{"formula": "Pt2Pb5", "sg": "R-3m", "xc": "WC", "cell volume (hexagonal axes) [Å³]": 565.3, "number of formula units Z": 3}
{"formula": "aluminium monosulfide", "sg": "P63/mmc, #194", "xc": "r2SCAN+D3(BJ)", "cell volume (Z = 4) [Å³]": 173.2}
{"formula": "AlH3", "sg": "Immm", "xc": "optB88-vdW", "cell volume (Z = 2) [Å³]": 73.75}
{"formula": "LaY2Pd2", "sg": "P4/mbm, #127", "xc": "DFT (r2SCAN)", "cell volume (Z = 2) [Å³]": 249.8}